Simulation summary

At the r2SCAN+rVV10 level, PbIBr [P3m1] shows a distance between the nearest lead and bromine atoms of 3.05 Å and a distance between the nearest lead and iodine atoms of 3.22 Å. At the r2SCAN+U level, TlBaCeBr6 [P-31c] shows a distance between the nearest cerium and bromine atoms of 2.93 Å, a distance between the nearest barium and bromine atoms of 3.23 Å and a distance between the nearest thallium and bromine atoms of 3.36 Å.